Within GAM, Ca3SbBrCl2 (P4/mmm) (remark: doubtful) is found to have a birefringence (n_e − n_o) of -0.056.

Within DFT-PBEsol, KLiMgTe2 (I-4m2) is found to have a birefringence (n_e − n_o) of -0.042.